r2SCAN+rVV10 gives AgY6Te5 [C2/m, no. 12] a Te 5p orbital occupancy per atom of 4.5 and a band center ε_5p − EF of occupied Te states of -4.34 eV.

r2SCAN+rVV10 gives AsN (arsenic nitride) [C2/m, no. 12] an As 4s orbital occupancy per atom of 1.8, an arsenic 4s band centre (filled states only, valence band top at zero) of -9.81 eV, an As 4p orbital occupancy per atom of 3.0, an arsenic 4p band centre (filled states only, valence band top at zero) of -2.44 eV, a N 2p orbital occupancy per atom of 3.0 and a nitrogen 2p band centre (filled states only, valence band top at zero) of -6.58 eV.

DFT (r2SCAN) predicts that Ga2IrRuY [I-4m2, no. 119] has an Y 4d orbital occupancy per atom of 1.8, a band center ε_4d − EF of occupied Y states of -2.66 eV, a Ru 4d orbital occupancy per atom of 7.5, a band center ε_4d − EF of occupied Ru states of -1.83 eV, an Ir 5d orbital occupancy per atom of 8.1 and a band center ε_5d − EF of occupied Ir states of -2.56 eV.

DFT (r2SCAN) predicts that ScZr5Ga3 [P63/mcm] has a Sc 3d orbital occupancy per atom of 1.8, a band center ε_3d − EF of occupied Sc states of -1.29 eV, a Zr 4d orbital occupancy per atom of 3.1, a band center ε_4d − EF of occupied Zr states of -1.44 eV, a Ga 4s orbital occupancy per atom of 1.2 and a band center ε_4s − EF of occupied Ga states of -6.55 eV.

DFT (r2SCAN) gives Sn4In3 [I4/mmm, no. 139] an In 5s orbital occupancy per atom of 1.4, a band center ε_5s − EF of occupied In states of -4.45 eV, an In 5p orbital occupancy per atom of 1.7, a band center ε_5p − EF of occupied In states of -3.80 eV, a Sn 5s orbital occupancy per atom of 1.7 and a band center ε_5s − EF of occupied Sn states of -6.49 eV.

r2SCAN+U predicts that FeNi3Ac4O12 [P-1, no. 2] has an Ac 5f orbital occupancy per atom of 0.4, a band center ε_5f − EF of occupied Ac states of -3.05 eV, an O 2p orbital occupancy per atom of 4.9 and a band center ε_2p − EF of occupied O states of -2.93 eV.